Simulation summary

At the Boltzmann equation in PET-MAD, on a structure that the potential relaxed and DFT didn't level, wurtzite-derived orthorhombic ZnSnN2 (Pna21) (temperature: 300) shows a relative coherence contribution to the lattice thermal conductivity at room temperature (BTE, machine-learned potential) of 0.0 %, a fraction of the scattering of heat-carrying phonons arising from four-phonon (4ph) processes at room temperature in a Boltzmann transport calculation with a machine learning interatomic potential (MLIP) of 5 % and a phonon mean free path at 50% cumulative lattice thermal conductivity at room temperature (BTE, machine-learning potential) of 247.6 nm.
According to Boltzmann equation in PET-MAD, on a structure that the potential relaxed and DFT didn't, orthorhombic Sr2BiVO6 (Cmc21) (temperature: 300) has a relative coherence contribution to the lattice thermal conductivity at room temperature (BTE, machine-learned potential) of 17 %, a fraction of the scattering of heat-carrying phonons arising from four-phonon (4ph) processes at room temperature in a Boltzmann transport calculation with a machine learning interatomic potential (MLIP) of 12 % and a phonon mean free path at 50% cumulative lattice thermal conductivity at room temperature (BTE, machine-learning potential) of 15.7 nm.
At the Boltzmann equation in PET-MAD, on a structure that the potential relaxed and DFT didn't level, La2CO5 (Cmcm) (temperature: 300) shows a relative coherence contribution to the lattice thermal conductivity at room temperature (BTE, machine-learned potential) of 8 %, a fraction of the scattering of heat-carrying phonons arising from four-phonon (4ph) processes at room temperature in a Boltzmann transport calculation with a machine learning interatomic potential (MLIP) of 15 % and a phonon mean free path at 50% cumulative lattice thermal conductivity at room temperature (BTE, machine-learning potential) of 20.6 nm.
At the Boltzmann equation in PET-MAD, on a structure that the potential relaxed and DFT didn't level, orthorhombic AcBr3 (Cmcm) (temperature: 300) shows a relative coherence contribution to the lattice thermal conductivity at room temperature (BTE, machine-learned potential) of 15 %, a fraction of the scattering of heat-carrying phonons arising from four-phonon (4ph) processes at room temperature in a Boltzmann transport calculation with a machine learning interatomic potential (MLIP) of 13 % and a phonon mean free path at 50% cumulative lattice thermal conductivity at room temperature (BTE, machine-learning potential) of 8.4 nm.
At the Boltzmann equation in PET-MAD, on a structure that the potential relaxed and DFT didn't level, orthorhombic Sr2ZnAs2 (Ibam) (temperature: 300) shows a relative coherence contribution to the lattice thermal conductivity at room temperature (BTE, machine-learned potential) of 10 %, a fraction of the scattering of heat-carrying phonons arising from four-phonon (4ph) processes at room temperature in a Boltzmann transport calculation with a machine learning interatomic potential (MLIP) of 7 % and a phonon mean free path at 50% cumulative lattice thermal conductivity at room temperature (BTE, machine-learning potential) of 14.0 nm.
According to Boltzmann equation in PET-MAD, on a structure that the potential relaxed and DFT didn't, Ca3Cu2Be2As4 (P-3m1) (temperature: 300) has a relative coherence contribution to the lattice thermal conductivity at room temperature (BTE, machine-learned potential) of 3 %, a fraction of the scattering of heat-carrying phonons arising from four-phonon (4ph) processes at room temperature in a Boltzmann transport calculation with a machine learning interatomic potential (MLIP) of 8 % and a phonon mean free path at 50% cumulative lattice thermal conductivity at room temperature (BTE, machine-learning potential) of 21.3 nm.
According to Boltzmann equation in PET-MAD, on a structure that the potential relaxed and DFT didn't, monoclinic CsIn3Ga2Te8 (C2/m) (temperature: 300) has a relative coherence contribution to the lattice thermal conductivity at room temperature (BTE, machine-learned potential) of 26 %, a fraction of the scattering of heat-carrying phonons arising from four-phonon (4ph) processes at room temperature in a Boltzmann transport calculation with a machine learning interatomic potential (MLIP) of 14 % and a phonon mean free path at 50% cumulative lattice thermal conductivity at room temperature (BTE, machine-learning potential) of 3.0 nm.
At the Boltzmann equation in PET-MAD, on a structure that the potential relaxed and DFT didn't level, KLaS2 (P63/mmc) (temperature: 300) shows a relative coherence contribution to the lattice thermal conductivity at room temperature (BTE, machine-learned potential) of 2 %, a fraction of the scattering of heat-carrying phonons arising from four-phonon (4ph) processes at room temperature in a Boltzmann transport calculation with a machine learning interatomic potential (MLIP) of 7 % and a phonon mean free path at 50% cumulative lattice thermal conductivity at room temperature (BTE, machine-learning potential) of 22.5 nm.
At the Boltzmann equation in PET-MAD, on a structure that the potential relaxed and DFT didn't level, wolframite-type ScTaO4 (P2/c) (temperature: 300) shows a relative coherence contribution to the lattice thermal conductivity at room temperature (BTE, machine-learned potential) of 5 %, a fraction of the scattering of heat-carrying phonons arising from four-phonon (4ph) processes at room temperature in a Boltzmann transport calculation with a machine learning interatomic potential (MLIP) of 4 % and a phonon mean free path at 50% cumulative lattice thermal conductivity at room temperature (BTE, machine-learning potential) of 31.8 nm.
According to Boltzmann equation in PET-MAD, on a structure that the potential relaxed and DFT didn't, trigonal HfSeS (P-3m1) (temperature: 300) has a relative coherence contribution to the lattice thermal conductivity at room temperature (BTE, machine-learned potential) of 1 %, a fraction of the scattering of heat-carrying phonons arising from four-phonon (4ph) processes at room temperature in a Boltzmann transport calculation with a machine learning interatomic potential (MLIP) of 9 % and a phonon mean free path at 50% cumulative lattice thermal conductivity at room temperature (BTE, machine-learning potential) of 62.2 nm.
According to Boltzmann equation in PET-OMAD, on a structure that the potential relaxed and DFT didn't, rhombohedral InGaB2O6 (R-3) (temperature: 300) has a relative coherence contribution to the lattice thermal conductivity at room temperature (BTE, machine-learned potential) of 2 %, a fraction of the scattering of heat-carrying phonons arising from four-phonon (4ph) processes at room temperature in a Boltzmann transport calculation with a machine learning interatomic potential (MLIP) of 5 % and a phonon mean free path at 50% cumulative lattice thermal conductivity at room temperature (BTE, machine-learning potential) of 57.6 nm.
At the Boltzmann equation in PET-MAD, on a structure that the potential relaxed and DFT didn't level, NiAs-type BaO (P63/mmc) (temperature: 300) shows a relative coherence contribution to the lattice thermal conductivity at room temperature (BTE, machine-learned potential) of 6 %, a fraction of the scattering of heat-carrying phonons arising from four-phonon (4ph) processes at room temperature in a Boltzmann transport calculation with a machine learning interatomic potential (MLIP) of 11 % and a phonon mean free path at 50% cumulative lattice thermal conductivity at room temperature (BTE, machine-learning potential) of 5.6 nm.
According to Boltzmann equation in PET-MAD, on a structure that the potential relaxed and DFT didn't, rhombohedral AgTaO3 (R-3c) (temperature: 300) has a relative coherence contribution to the lattice thermal conductivity at room temperature (BTE, machine-learned potential) of 12 %, a fraction of the scattering of heat-carrying phonons arising from four-phonon (4ph) processes at room temperature in a Boltzmann transport calculation with a machine learning interatomic potential (MLIP) of 13 % and a phonon mean free path at 50% cumulative lattice thermal conductivity at room temperature (BTE, machine-learning potential) of 6.7 nm.
At the Boltzmann equation in PET-MAD, on a structure that the potential relaxed and DFT didn't level, trigonal YSiTe3 (P-31m) (temperature: 300) shows a relative coherence contribution to the lattice thermal conductivity at room temperature (BTE, machine-learned potential) of 1 %, a fraction of the scattering of heat-carrying phonons arising from four-phonon (4ph) processes at room temperature in a Boltzmann transport calculation with a machine learning interatomic potential (MLIP) of 7 % and a phonon mean free path at 50% cumulative lattice thermal conductivity at room temperature (BTE, machine-learning potential) of 77.8 nm.
According to Boltzmann equation in PET-MAD, on a structure that the potential relaxed and DFT didn't, corundum-type Rh2O3 (temperature: 300) has a relative coherence contribution to the lattice thermal conductivity at room temperature (BTE, machine-learned potential) of 0.0 %, a fraction of the scattering of heat-carrying phonons arising from four-phonon (4ph) processes at room temperature in a Boltzmann transport calculation with a machine learning interatomic potential (MLIP) of 2 % and a phonon mean free path at 50% cumulative lattice thermal conductivity at room temperature (BTE, machine-learning potential) of 173.8 nm.
According to Boltzmann equation in PET-MAD, on a structure that the potential relaxed and DFT didn't, orthorhombic Cs2PdSb2 (Cmcm) (temperature: 300) has a relative coherence contribution to the lattice thermal conductivity at room temperature (BTE, machine-learned potential) of 17 %, a fraction of the scattering of heat-carrying phonons arising from four-phonon (4ph) processes at room temperature in a Boltzmann transport calculation with a machine learning interatomic potential (MLIP) of 21 % and a phonon mean free path at 50% cumulative lattice thermal conductivity at room temperature (BTE, machine-learning potential) of 8.8 nm.